Compound, Functional, Remark, Result
P-1 Ca2V2O7(001) on P6322 BaAl2O4(0001), r2SCAN+rVV10, -, work of separation 1.59 J m⁻²; minimum distance across the interface d_min 1.81 angstrom; interfacial dipole energy -0.21 eV
tetragonal AlGaAs2(100) [zincblende (110)] grown on tetragonal ZnSiAs2(110), r2SCAN+rVV10, -, work of separation 1.86 J m⁻²; closest atomic contact across the interface 2.38 angstrom; dipole at the interface -0.15 eV
fcc Pt(111) grown on fcc Rh(111), r2SCAN+rVV10, -, work of separation 4.50 J m⁻²; minimum distance across the interface d_min 2.73 angstrom; contact potential 0.554 eV
bcc Cs(110) grown on orthorhombic Ti6Ge5(010), r2SCAN+rVV10, -, work of separation 0.885 J m⁻²; minimum distance across the interface d_min 3.51 angstrom; contact potential -2.76 eV
rock-salt ThP(100) grown on cubic ScAuSn(100), r2SCAN+rVV10, this method failed a lab check: work of separation, work of separation 1.35 J m⁻²
cubic Sc3InN(100) grown on tetragonal BaS3(001), r2SCAN+rVV10, this method failed a lab check: work of separation, work of separation 4.03 J m⁻²
hexagonal Ti3Se4(10-10) grown on pyrite-type CuS2(110), r2SCAN+rVV10, -, work of separation 1.88 J m⁻²; minimum distance across the interface d_min 2.28 angstrom; contact potential -1.81 eV
Pt3Sn(111) on Si3N4(10−10) (β-silicon nitride type), r2SCAN+rVV10, this method failed its lab check, work of separation 2.33 J m⁻²; W_adh (upper limit 2 × metal surface energy) 2.33 J m⁻²; contact angle (CA) 69 deg
P-62m NaO(0001) on Pnma SrCO3(001), r2SCAN+rVV10, -, work of separation 0.96 J m⁻²; minimum distance across the interface d_min 2.22 angstrom; interfacial dipole energy 0.65 eV
"cubic V3Sn(110) grown on fcc Al(111), coincidence cell 2", r2SCAN+rVV10, -, work of separation 4.52 J m⁻²; minimum distance across the interface d_min 2.53 angstrom; contact potential -0.260 eV
I4/mmm BaO2(110) on I-42d CuBS2(110), r2SCAN+rVV10, -, work of separation 0.387 J m⁻²; minimum distance across the interface d_min 1.97 angstrom; interfacial dipole energy -1.38 eV
Ir(111) on B-ended ZrB2(0001) (aluminium diboride structure), r2SCAN+rVV10, this method failed its lab check, work of separation 5.27 J m⁻²; W_adh (upper limit 2 × metal surface energy) 5.27 J m⁻²